Computed values

r2SCAN+SOC run on Ag2Sr4N (I4/mmm) finished: unit-cell volume (Z = 2) = 430.4 Å³, volume per atom = 30.74 Å³
DFT-PBE run on HfNbIr2O8 (C2/m) finished: volume of the unit cell = 280.9 Å³, number of atoms in the cell = 24, volume per atom = 11.70 Å³
r2SCAN+U run on LiVO5P (Cmme) finished: unit cell volume = 349.1 Å³, number of atoms in the cell = 32, volume per atom = 10.91 Å³
DFT (r2SCAN) run on AlHf4N2 (Cmcm) finished: unit cell volume (Z = 4) = 423.1 Å³
hybrid DFT (HSE06) run on Ba2PbWO6 (C2/m) finished: cell volume (Z = 2) = 322.4 Å³
DFT-PBEsol run on CuNpPO (P4/nmm) finished: volume of the conventional unit cell = 111.0 Å³, number of atoms in the cell = 8, volume per atom = 13.88 Å³
DFT-PBEsol run on CuPt7 (Fm-3m) finished: unit cell volume (32 atoms) = 467.3 Å³
DFT (r2SCAN) run on VMnGe (Pmmn) finished: conventional cell volume = 84.66 Å³, number of atoms in the cell = 6, volume per atom = 14.11 Å³
r2SCAN+rVV10 run on LaLiRb2Br6 (P2_1/c) finished: unit cell volume (Z = 2) = 670.6 Å³
DFT (r2SCAN) run on GaPdLi2 (F-43m) finished: volume of the conventional unit cell = 221.0 Å³, number of atoms in the cell = 16
DFT (r2SCAN) run on CuIrLa2 (P2_1/m) finished: unit cell volume (8 atoms) = 195.7 Å³
DFT (r2SCAN) run on MnSrF6 (R-3m) finished: volume of the unit cell (hexagonal axes, Z = 3) = 296.6 Å³, volume per atom = 12.36 Å³
DFT (r2SCAN) run on Nb2YGdO8 (I-4m2) finished: unit cell volume = 355.2 Å³, number of formula units Z = 2
DFT-PBEsol run on ordered YMg1.5Cd2.5 (Amm2) finished: unit cell volume (20 atoms) = 472.9 Å³
DFT-PBEsol run on ordered Mo2.5W0.5Si (P-4m2) finished: conventional cell volume = 115.4 Å³, number of atoms in the cell = 8
BEEF-vdW run on Ga2ZnIr2Co2Cr (P4mm) finished: volume of the conventional unit cell (Z = 1) = 104.5 Å³
DFT (r2SCAN) run on YSr2F7 (P1) finished: volume of the unit cell = 841.8 Å³, number of atoms in the cell = 60
DFT (r2SCAN) run on RuCo3Y2Ge4 (P-4m2) finished: cell volume V = 162.0 Å³, number of formula units Z = 1, volume per atom = 16.20 Å³
DFT-PBEsol run on RuRhAl2 (Fm-3m) finished: cell volume (16 atoms) = 209.6 Å³, volume per atom = 13.10 Å³
hybrid DFT (HSE06) run on VTi5C3 (P31m) finished: conventional cell volume (9 atoms) = 113.4 Å³
DFT (r2SCAN) run on AgAsO2 (Pbca) finished: unit cell volume (Z = 8) = 542.1 Å³
r2SCAN+rVV10 run on Cd5Se2Te3 (I-4m2) finished: unit-cell volume = 643.9 Å³, number of formula units Z = 2
DFT (r2SCAN) run on PdCaH2 (P4/mmm) finished: volume of the conventional unit cell (Z = 1) = 48.00 Å³
DFT (LDA) run on Y4PbCaO8 (F-43m) finished: cell volume V (56 atoms) = 874.0 Å³